formula  symmetry  method  result
LuNa3F6  Pc, No. 7  r2SCAN  volume of the unit cell (20 atoms) 272.4 Å³
B1 strontium selenide  -  PET-MAD-S 1.6 (machine-learned potential)  unit cell volume 246.5 Å³; number of formula units Z 4
rock salt thallium(I) bromide  -  AM05  conventional cell volume 289.1 Å³; number of atoms in the cell 8; volume per atom 36.14 Å³
θ-CuGa2  P4/mmm  r2SCAN  volume of the conventional unit cell 45.54 Å³; number of formula units Z 1